DFT results

Crystal	Symmetry	Method	Result
VCuK2Se4	Fddd, no. 70	r²SCAN+rVV10	mean K Bader volume 21.7 Å3; mean Cu Bader volume 14.6 Å3; mean V Bader volume 10.6 Å3; mean Se Bader volume 36.3 Å3
ordered ReTe0.5SeS0.5	P-1, no. 2	r²SCAN+rVV10	mean Re Bader volume 14.5 Å3; mean Te Bader volume 29.1 Å3; mean Se Bader volume 24.8 Å3; mean S Bader volume 21.9 Å3